Calculated properties

r2SCAN predicts that Zr4Pt2O [I4/mmm, no. 139] has a states at the Fermi level per eV per atom of its element (Zr 4d) of 0.52, a states at the Fermi level per eV per atom of its element (Pt 5d) of 0.10 and a states at the Fermi level per eV per atom of its element (O 2p) of 0.016.

r2SCAN gives SrC8 [Fddd, no. 70] a states at the Fermi level per eV per atom of its element (Sr 4d) of 0.31 and a states at the Fermi level per eV per atom of its element (C 2p) of 0.15.

r2SCAN+rVV10 predicts that Cs2MgU2S6 [C2/m, no. 12] has a states at the Fermi level per eV per atom of its element (U 6d) of 0.049, a states at the Fermi level per eV per atom of its element (U 5f) of 0.90 and a states at the Fermi level per eV per atom of its element (S 3p) of 0.034.

r2SCAN gives ordered CaPd2Sn1.5Ge0.5 [P-4m2, no. 115] a states at the Fermi level per eV per atom of its element (Ca 3d) of 0.35, a states at the Fermi level per eV per atom of its element (Pd 4d) of 0.25, a states at the Fermi level per eV per atom of its element (Sn 5s) of 0.048, a states at the Fermi level per eV per atom of its element (Sn 5p) of 0.53, a states at the Fermi level per eV per atom of its element (Ge 4s) of 0.076 and a states at the Fermi level per eV per atom of its element (Ge 4p) of 0.43.